Computed values

[AMSET without the carriers' screening of phonons (r2SCAN's bands fitted to HSE06's, with spin-orbit coupling)] monoclinic Cu2ZnGeTeS3 [Cm, no. 8]: fraction of hole scattering due to polar phonons in the pure crystal at 600 K = 92 %, ratio of the maximum p-type power factor along the best axis to the worst-axis power factor at the same carrier concentration (AMSET, 600 K) = 20.4, p-type PF_max (AMSET, best axis, 600 K) = 55.9 μW/(cm K²), AMSET-predicted p-type electrical conductivity at a carrier density of 10¹⁹ cm⁻³ and T = 600 K = 32 S/cm, μp from AMSET at 600 K and 10¹⁹ holes/cm³ = 20 cm² V⁻¹ s⁻¹